Simulation summary

Compound & Symmetry & Method & Maximum phonon frequency [cm-1] & First moment of the normalized phonon density of states [cm-1] & Debye temperature from the mean phonon frequency [K] & Largest gap in the phonon spectrum [cm-1] & Zero-point vibrational energy [meV atom⁻¹] & Specific heat c$_{v}$ at 298 K [J g⁻¹ K⁻¹] \\
\hline
orthorhombic Rb$_{2}$AgTaS$_{4}$ & No. 70 & r2SCAN+rVV10 & 430 & 164 & 314 & 141 & 30.4 & 0.314 \\